Q: What does DD-RSH-CAM with spin-orbit coupling give for CsPbLaF6 (P3)?
A: The calculated excess of the least direct gap over the band gap by DD-RSH-CAM is 0.02 eV.

Task: estimate the DD-RSH-CAM with spin-orbit coupling result for ordered Mg₀.₅Zn₀.₅O (P4/nmm, #129).
Answer: calculated excess of the least direct gap over the band gap by DD-RSH-CAM 0.62 eV

Q: What does DD-RSH-CAM with spin-orbit coupling give for CsNaCaI₃Br (Cmc2₁, #36)?
A: The calculated excess of the least direct gap over the band gap by DD-RSH-CAM is 0.00 eV.

Q: What does DD-RSH-CAM give for rocksalt ScN (Fm-3m, #225)?
A: The calculated excess of the least direct gap over the band gap by DD-RSH-CAM is 1.07 eV.